r²SCAN run on YCm₅N₆ (space group C2/m) finished: worst-axis ρ0λ = 82.9 ×10⁻¹⁶ Ω m², transport spin polarisation = 90 %
r²SCAN run on In₂Ga₄O₉ (space group P3̄c1) finished: In 5s PDOS per atom integrated over occupied states = 0.5, occupied In 5s band centre relative to the VBM = -4.58 eV, In 5p PDOS per atom integrated over occupied states = 0.7, occupied In 5p band centre relative to the VBM = -2.95 eV, Ga 4s PDOS per atom integrated over occupied states = 0.5, occupied Ga 4s band centre relative to the VBM = -5.36 eV
r2SCAN+rVV10 run on CoSc₂O (space group R3̄m) finished: electronic DOS in a window of about ±0.2 eV centered on the Fermi energy = 0.687 states/eV per atom, average electron speed at the Fermi level = 3.018 10⁵ m/s
r2SCAN+rVV10 with HSE06 band edges run on Cs₂Ni₃S₄ (space group P6₃/mmc), point defect V_Ni (remark: further charges may be stable) finished: structural relaxation energy after a defect of charge -1 captures a hole = 0.15 eV, mean phonon energy ħω for hole capture at q = -1 = 20 meV, lower limit of the Huang-Rhys parameter for hole capture at q = -1 = 7.6, free-to-bound emission linewidth at 300 K (hole capture in charge state -1) = 0.21 eV